Simulation summary

Crystal, Symmetry, Case, Method, Remark, Result, lab value
"RbBr (110) (Fm-3m)/RbTmO2 (10-14) (R-3m) stack, coincidence cell 2", -, -, r²SCAN+rVV10 with HSE06 band edges, 4f levels left out, valence offset (film less substrate) -1.53 eV; conduction offset (film less substrate) -1.28 eV, -
In2BaSe2S2, "Cccm, no. 66", -, r²SCAN+rVV10, -, volume 29.6 Å³/atom, -
Mn-Ir-Al compound Mn4Ir3Al, "P4/mmm, no. 123", (102)-oriented surface, r2SCAN meta-GGA, -, surface energy 2.26 J/m2, -
"amorphous Ta–Ti–Ge–Hf–O (16 at.% Ta, 6.4 at.% Ti, 6.1 at.% Ge, 2.1 at.% Hf and 69.3 at.% O)", -, -, r²SCAN+rVV10, a learned potential made the glass, Cahill-Pohl minimum thermal conductivity at 300 K 0.81 W/(m K); Cahill-Pohl minimum thermal conductivity at high temperature 0.88 W/(m K); longitudinal speed of sound 4.30 km/s; transverse speed of sound 2.33 km/s, -
barium bismuth iridium oxide (Ba2BiIrO6), "P-1, no. 2", -, PBEsol+U, -, electronic permittivity 14.0; ionic permittivity 37.6; refractive index 3.75; birefringence 0.699; reflectance below the gap 0.335; electronic polarisability 29.1 Å³ per formula unit, -
amorphous CoMoGaB (atomic ratio Co:Mo:Ga:B = 75:8:5:12), -, -, r2SCAN meta-GGA, a learned potential made the glass; some cells are partly ordered; this method failed its lab check, vibrational thermal conductivity at 300 K 0.93 W/(m K), -
Zn2Ag2CaSrSi4, "C222, no. 21", -, r2SCAN meta-GGA, -, lowest optical phonon at the zone centre (negative if imaginary) 76.41 cm⁻¹, -
Y-Sc-Ag compound Y3Sc2Ag3, "Immm, no. 71", -, r2SCAN meta-GGA, -, field gradient Vzz (Sc) 2.77 ×10²¹ V/m²; field gradient's asymmetry (Sc) 0.44; quadrupole coupling size (Sc) 14.8 MHz; highest NQR line (Sc) 3.10 MHz, -
rubidium lithium vanadium sulfide (Rb2LiVS4), "Fddd, no. 70", "neutral Va_S, S-rich", r²SCAN+rVV10, -, unrelaxed formation energy 3.64 eV, -
ordered In0.25Ga0.75N, "P3m1, no. 156", -, r2SCAN meta-GGA, -, elastic constant (C11) 304 GPa; elastic constant (C12) 117 GPa; elastic constant (C13) 95.8 GPa; elastic constant (C33) 364 GPa; elastic constant (C44) 74.6 GPa; elastic constant (C14) -0.6 GPa, -
FePt5Ga2, Cmmm, -, r2SCAN meta-GGA, -, nearest neighbours (Fe–Pt) 2.58 Å; nearest neighbours (Pt–Ga) 2.67 Å, -
KCa(CO3)F, P-6m2, electrons, HSE06 + SOC, -, highest power factor over relaxation time (300 K) 3.3 ×10¹⁰ W/(m K² s); highest power factor over relaxation time (600 K) 9.1 ×10¹⁰ W/(m K² s); highest power factor over relaxation time (900 K) 16 ×10¹⁰ W/(m K² s), -
LiYPt2Ga2, P-3m1, -, r2SCAN meta-GGA, -, states at Fermi level with spin-orbit coupling 0.41 per eV per atom, -
SrH2S2, -, sheet, PBEsol+D3(BJ), -, electron affinity 1.13 eV, -
SnZrSSe3, "Pm, no. 6", "isolated sheet, 1L", rev-vdW-DF2, "doubtful: differences from other cells or methods may come from unequal k-meshes, smearings or other settings", cleavage energy 0.31 J/m2, -
MnBaSbF, "P4/nmm, no. 129", -, r²SCAN+rVV10, -, vibrational free energy (50 K) 26 meV/atom; vibrational free energy (100 K) 22 meV/atom; vibrational free energy (200 K) -1 meV/atom; vibrational free energy (298 K) -34 meV/atom; vibrational free energy (600 K) -180 meV/atom; vibrational free energy (1000 K) -433 meV/atom, -
Ti-Pt compound TiPt8, "I4/mmm, no. 139", -, "r²SCAN, for its lowest face", -, surface energy 1.86 J/m²; work function 5.41 eV, -
V1.5Nb1.5B2, "P4/mbm, no. 127", random solid solution, r2SCAN meta-GGA, -, mixing energy 79.1 meV/atom; interaction parameter 0.527 eV per shared site; density 6.97 g/cm³; volume above Vegard's law 1.3 %, -
PrSO5H, "P2_1/c, no. 14", -, r2SCAN meta-GGA, -, elastic constant (C46) 16.8 GPa, -
Cu7As, Pmmn, -, r²SCAN+rVV10, -, colour CIELAB (L*) 86; colour CIELAB (a*) 0.00; colour CIELAB (b*) 9; colour CIELAB (C*) 9, -
Ta-Nb-W compound Ta2Nb5W, "I4/mmm, no. 139", -, r2SCAN meta-GGA, -, reflectance (450 nm) 53 %; reflectance (550 nm) 52 %; reflectance (633 nm) 52 %; reflectance (650 nm) 53 %, -
Ca-Y-Mg compound Ca2YMg9, "R-3m, no. 166", -, r2SCAN meta-GGA, -, wavelength (dip in reflectance) 620 nm; reflectance (dip in reflectance) 64 %, -
CoFe, R-3m, -, mBEEF, -, density of states within about 0.2 eV of the Fermi level 0.707 states/eV per atom; mean Fermi velocity 3.776 10⁵ m/s; spin polarisation near the Fermi level -62.54 %; largest spin moment on one atom 2.715 μB, CoFe (Pm-3m): ordered moment = 2.9 μB (for Fe)
Fe2GaO5B, "Pbam, no. 55", -, r²SCAN+U, -, volume 9.9 Å³/atom, -
"amorphous Hf–Al–Zr–O–N (19.5 at.% Hf, 11.5 at.% Al, 8.8 at.% Zr, 33.1 at.% O and 27.1 at.% N)", -, -, r²SCAN+rVV10, a learned potential made the glass, electronic dielectric constant 5.38; static dielectric constant 22.4, -
TiSi2 (010) (Cmcm) on Co2MnAl (100) (Fm-3m), -, -, r²SCAN+rVV10, -, work of separation 4.76 J/m²; shortest distance across 2.12 Å; contact potential 0.92 eV, -
alpha-Bi2Te3, -, "-3.6% strain along [1-100], no Poisson relaxation", GFN1-xTB (tight binding), -, lowest optical phonon at the zone centre (negative if imaginary) 46.22 cm⁻¹, -
SnRaK2Po4, "I-42m, no. 121", -, r²SCAN+rVV10, -, energy above hull 0.0 meV/atom; cohesive energy 3.05 eV/atom; density 6.52 g/cm³; formation energy with spin-orbit coupling -0.893 eV/atom, -
rubidium thallium sulfide (RbTlS2), "I4/mcm, no. 140", -, r²SCAN+rVV10, -, distance to the next valence band 0.00 eV, -
actinium oxide (Ac2O3), "P-3m1, no. 164", -, r2SCAN meta-GGA, -, energy of formation -3.60 eV/atom, -
Au-In-Bi compound Au2InBi3, "P4/mmm, no. 123", -, r2SCAN meta-GGA, doubtful, density of states within about 0.2 eV of the Fermi level 0.435 states/eV per atom, -
Zr2InN, P63/mmc, -, r2SCAN meta-GGA, -, density 7.39 g/cm³; energy above competing phases -18 meV/atom; cohesive energy 5.86 eV/atom; states at Fermi level 0.40 per eV per atom, "density = 7.53 g/cm³ (hexagonal, X-ray density)"